With r2SCAN, we obtain for CrBrCl (Pmn21) a unit-cell volume of 153.8 Å³ and a number of atoms in the cell of 6.
Calculations on Pt2AlIn2 (Cm) with PET-OMat-S (machine-learned potential) yield a unit-cell volume of 195.0 Å³ and a number of formula units Z of 2.
Calculations on Ag2SiS3 (Cmc2_1) with r2SCAN yield a unit-cell volume (Z = 4) of 509.8 Å³.
With r2SCAN+U+rVV10, we obtain for Mn4AsBr5 (C2) a unit-cell volume (Z = 2) of 510.8 Å³.
Calculations on Y2ScAlN4 (R-3m) with PET-OMat-S (machine-learned potential) yield a unit-cell volume (hexagonal axes) of 296.1 Å³, a number of formula units Z of 3 and a volume per atom of 12.34 Å³.
Calculations on D022 tantalum trialuminide (I4/mmm) with EAM (force field) yield a unit-cell volume of 134.7 Å³, a number of formula units Z of 2 and a volume per atom of 16.84 Å³.
With PBEsol, we obtain for Mn2Fe4SiGe (P4/mmm) a unit-cell volume of 86.28 Å³ and a number of atoms in the cell of 8.
Calculations on NaCl-type cadmium sulphide with WC yield a unit-cell volume (8 atoms) of 157.1 Å³.
Calculations on C38H52N2Te2 (P-1) with r2SCAN+D3(BJ) yield a unit-cell volume of 838.2 Å³ and a number of formula units Z of 1.
Calculations on Sr3YO4 (I-43m) with r2SCAN+rVV10 yield a unit-cell volume (Z = 8) of 1019 Å³ and a volume per atom of 15.92 Å³.
Calculations on Sc3Li2Zn (P4/mmm) with MS-PBEl yield a unit-cell volume of 123.6 Å³, a number of formula units Z of 1 and a volume per atom of 20.60 Å³.
With LDA, we obtain for Li3SeF (Pm-3m) a unit-cell volume of 59.54 Å³, a number of formula units Z of 1 and a volume per atom of 11.91 Å³.